Computed values

ZnSe$_2$O$_5$ [No. 60] | PBEsol | unit cell volume (32 atoms) 427.1 Å³
MgZrNi$_4$ [No. 216] | r2SCAN | unit cell volume 314.8 Å³ | number of atoms in the cell 24
Hg$_2$TeS [No. 115] | PBEsol | unit cell volume 119.6 Å³ | number of formula units Z 1
PdSi$_3$P$_4$ [No. 121] | r2SCAN | volume of the conventional unit cell (Z = 2) 291.2 Å³ | volume per atom 18.20 Å³
Cs$_2$K$_2$ZnBiSb [No. 160] | LDA | conventional cell volume (hexagonal axes, 21 atoms) 909.7 Å³
Li$_2$MgTiO$_4$ [No. 119] | MACE-MPA-0 (machine-learned potential) | unit cell volume 148.7 Å³ | number of atoms in the cell 16 | volume per atom 9.292 Å³
Zr$_2$CoIn$_8$ [No. 123] | r2SCAN | unit cell volume 234.9 Å³ | number of formula units Z 1
Ga$_3$AlN$_3$Sb [No. 38] | HSE06 | unit cell volume 234.1 Å³ | number of formula units Z 2
L11 PdAg [No. 166] | PBEsol | unit cell volume (hexagonal axes) 92.85 Å³ | number of atoms in the cell 6 | volume per atom 15.48 Å³
Fe$_3$TiSi$_2$ [No. 164] | SCAN+rVV10 | cell volume V (Z = 1) 64.52 Å³
TlCr(SO$_4$)$_2$ [No. 12] | r2SCAN+U | conventional cell volume 340.1 Å³ | number of atoms in the cell 24
Tl$_2$NiCl$_5$ [No. 123] | r2SCAN+U | unit cell volume (8 atoms) 223.4 Å³
ScInN$_2$ [No. 59] | r2SCAN | unit cell volume 96.62 Å³ | number of formula units Z 2
LiMnGeF7 [C2] | r2SCAN+rVV10 | cell volume (Z = 4) 449.6 Å³
TaO2 [P21/c] | MACE-MPA-0 (machine-learned potential) | unit cell volume 143.2 Å³ | number of formula units Z 4 | volume per atom 11.94 Å³
TlYSn$_2$O$_6$ [No. 121] | MACE-MPA-0 (machine-learned potential) | unit cell volume (Z = 2) 273.0 Å³
TaCrC2 [P4/mmm] | optB86b-vdW | cell volume (Z = 1) 40.84 Å³ | volume per atom 10.21 Å³
B$_3$Sb$_2$As [No. 44] | r2SCAN | volume of the unit cell (12 atoms) 199.2 Å³
Al$_2$TaNbO$_8$ [No. 3] | MACE-MPA-0+D3(BJ) (machine-learned potential) | cell volume 122.6 Å³ | number of formula units Z 1
NdRh6Sb4 [P-6m2] | r2SCAN+rVV10 | unit cell volume (11 atoms) 198.9 Å³
clausthalite (PbSe) | PET-OMat-S (machine-learned potential) | cell volume (Z = 4) 240.3 Å³ | volume per atom 30.04 Å³
Pb$_2$Mn$_2$O$_7$ [No. 227] | r2SCAN | cell volume V (88 atoms) 1015 Å³ | volume per atom 11.53 Å³
YTiGe [No. 129] | HSE06 | unit cell volume 125.5 Å³ | number of formula units Z 2
Be$_2$MnO$_3$ [No. 9] | r2SCAN+U | volume of the unit cell 208.6 Å³ | number of formula units Z 4